| Formula | Symmetry | Method | Result |
|---|---|---|---|
| C18H17N3OS | P-1 | r²SCAN+rVV10 | ΔE_hull 183 meV/atom; atomisation energy per atom 5.04 eV atom⁻¹; density ρ 1.45 g/cm³ |
| monoclinic Ba8Sn2Bi | C2/m | DFT-r2SCAN | bulk modulus 17 GPa |
| tetragonal La2MgIr4P3 | P-4m2 | DFT-r2SCAN | lanthanum 5d occupation number per atom 2.3; occupied La 5d band centre relative to EF -3.37 eV; lanthanum 4f occupation number per atom 0.2; occupied La 4f band centre relative to EF -2.25 eV; iridium 5d occupation number per atom 8.0; occupied Ir 5d band centre relative to EF -3.36 eV |
| PN | C2/m | HSE06+D3(BJ) | calculated band-gap energy 2.54 eV |